Simulation summary

formula	symmetry	method	remark	result
Hg$_{2}$MoSe$_{8}$W$_{3}$	#164	r2SCAN+rVV10	-	cell volume 609.6 Å³; number of formula units Z 2
alpha-GaHO$_{2}$	#62	SevenNet-0 (machine-learned potential)	-	conventional cell volume 136.2 Å³; number of atoms in the cell 16
S$_{4}$SnW	#164	PBE+D3(BJ)	-	cell volume 235.0 Å³; number of formula units Z 2
W5SbO18(NO2)	C2	r2SCAN+U	-	cell volume (Z = 2) 709.6 Å³
GaGePb	#166	PBEsol	-	volume of the unit cell (hexagonal axes, Z = 6) 498.1 Å³; volume per atom 27.67 Å³
AgZnAlTe3	Cm	r2SCAN+rVV10	-	unit cell volume 354.8 Å³; number of atoms in the cell 12
Mg$_{2}$Se$_{4}$Si	#227	PET-OMat-S (machine-learned potential)	-	unit cell volume 1274 Å³; number of atoms in the cell 56; volume per atom 22.75 Å³
CdSeTeZn	#25	PBE	-	unit cell volume 118.4 Å³; number of formula units Z 1; volume per atom 29.59 Å³
ordered Mg$_{0.5}$Cd$_{0.5}$Se	#38	SOGGA	-	unit cell volume (16 atoms) 444.5 Å³; volume per atom 27.78 Å³
Lu$_{5}$Pt$_{2}$Sn	#140	PBE	-	volume of the unit cell 779.8 Å³; number of atoms in the cell 32
H$_{2}$Na$_{2}$O	#62	PBE	-	volume of the unit cell (Z = 4) 265.4 Å³
MnO$_{3}$Pb$_{2}$	#71	PET-OMat-S (machine-learned potential)	not the ground state	unit cell volume 198.3 Å³; number of formula units Z 2
Al$_{2}$B$_{28}$Mg	#1	r2SCAN	-	unit-cell volume 485.5 Å³; number of formula units Z 2; volume per atom 7.830 Å³
GaIn$_{5}$P$_{4}$Sb$_{2}$	#8	PET-OMat-S (machine-learned potential)	-	cell volume V (24 atoms) 684.2 Å³; volume per atom 28.51 Å³
BiCaHZn	#156	r2SCAN	-	unit-cell volume 82.99 Å³; number of atoms in the cell 4
Y2InCu3O6	C2/m	PBEsol	-	unit cell volume (Z = 2) 352.0 Å³
V4InGa	C2/m	HSE12s+SOC	-	unit cell volume 175.6 Å³; number of atoms in the cell 12; volume per atom 14.64 Å³
AgInSn2S6	C2/c	r2SCAN	-	unit cell volume 1862 Å³; number of formula units Z 8
Bi$_{2}$S$_{3}$	#14	PET-OMat-S+D3(BJ) (machine-learned potential)	-	unit cell volume (Z = 4) 494.1 Å³
LuHfTaO6	Pna21	HSE06	-	unit cell volume 440.6 Å³; number of atoms in the cell 36
CuAu-ordered CuInS$_{2}$	#115	r2SCAN	-	unit cell volume 84.86 Å³; number of formula units Z 1
α-NbO$_{2}$	#88	PBE	-	volume of the unit cell (Z = 32) 1149 Å³
La$_{4}$O$_{2}$Sn$_{3}$Sr$_{2}$	#139	MACE-MPA-0 (machine-learned potential)	-	unit cell volume (Z = 2) 658.2 Å³
H$_{4}$N$_{2}$TeZn	#4	PET-OMAD-S (machine-learned potential)	-	volume of the conventional unit cell (16 atoms) 204.2 Å³